Calculated properties

With DD-RSH-CAM, we obtain for a phosphorus monovacancy in SnZn2SiP4 in I-4 a trap level E_t − E_v (+1/0) of 0.87 eV, a trap depth E_c − E_t (+1/0) of 1.16 eV, a trap level E_t − E_v (0/-1) of 1.31 eV and a trap depth E_c − E_t (0/-1) of 0.72 eV.

With PBEsol, we obtain for ZnCuSrBa in R3m (on the lattice of BaSrPtZn) a DOS near E_F (about ±0.2 eV) of 0.817 states/eV per atom, a polarization-averaged intraband plasma energy of 3.678 eV, an ab-plane unscreened plasma frequency of 3.920 eV, a ħω_p,c of 3.141 eV, a bulk resistivity × MFP, directional mean of 17.79 10⁻¹⁶ Ω m² and a basal-plane ρλ of 15.58 10⁻¹⁶ Ω m².

With r2SCAN, from the Fermi surface, we obtain for Mn2PdAl2B2 in Cmmm an average plasma frequency of 3.54 eV.

With r2SCAN, we obtain for a neutral Ir vacancy in Sc2IrPd3Si4 in P-4m2 (40-atom cell) a DOS near E_F (about ±0.4 eV) of 0.420 states/eV per atom.

With r2SCAN, we obtain for YbAsS in Pnma a ρλ figure of merit along the worst transport axis of 432 ×10⁻¹⁶ Ω m².

With r2SCAN, we obtain for Ga5Cu6La3 in Immm an imaginary part of the interband dielectric function at 0.5 eV of 84, an imaginary part of the interband dielectric function at 0.75 eV of 57, an imaginary part of the interband dielectric function at 1 eV of 37, an imaginary part of the interband dielectric function at 1.25 eV of 27, an imaginary part of the interband dielectric function at 1.5 eV of 23 and an imaginary part of the interband dielectric function at 2 eV of 18.

Calculations on Ti4Ag2O9 in C2/m with r2SCAN+SOC yield a Seebeck coefficient α (undoped, direction of maximum σ, T = 900 K) of 113 uV/K, a zero-doping Seebeck coefficient at 900 K in the second most conductive principal direction of 685 uV/K and a Seebeck coefficient α without doping (third most conductive axis, T = 900 K) of -1367 uV/K.

With PBEsol, we obtain for a neutral tellurium monovacancy (next to 2 Hg and 2 Mg) in Hg3MgSe2Te2 in Pmm2 (32-atom cell, from the pure elements) an energy of formation of 1.9 eV.

Calculations on Zn2Rh in Fddd with r2SCAN yield an ε_1 at 633 nm of 0.48 and an imaginary dielectric function ε_2(633 nm) of 22.

Calculations on AuRu(PO4)2 in P-1 with r2SCAN (remark: without LO-TO splitting) yield an ω_max(Γ) of 1125 1/cm.

Calculations on a magnesium atom occupying a lanthanum lattice site in 3R-CuLaO2 with r2SCAN with HSE06 band edges (remark: further charges may be stable) yield a number of unpaired spins in charge state 0 of 1 and a number of unpaired spins in charge state -1 of 0.00.

Calculations on interstitial scandium in scandium oxysulfide (Sc2O2S) in P6_3/mmc with r2SCAN with HSE06 band edges (remark: further charges may be stable) yield a trap level E_t − E_v (+3/+1) of 1.88 eV, a trap depth E_c − E_t (+3/+1) of 1.31 eV, a trap level E_t − E_v (+1/0) of 2.65 eV, a trap depth E_c − E_t (+1/0) of 0.54 eV, a trap level E_t − E_v (0/-1) of 2.94 eV and a trap depth E_c − E_t (0/-1) of 0.24 eV.